{"compound": "rhombohedral HfTi2Hg2C2", "space_group": "R-3m, no. 166", "method": "r2SCAN", "weighted surface energy γ̄ (Wulff shape) [J/m²]": 1.27, "dominant facet family's share of the equilibrium crystal shape (ECS) area [%]": 36, "flatness of the crystal's equilibrium form": 1.72, "degree of elongation of the equilibrium particle shape": 1, "sphericity (Wulff construction)": 0.83, "energy of formation of a 5 nm nanocrystal [eV per atom]": -0.543}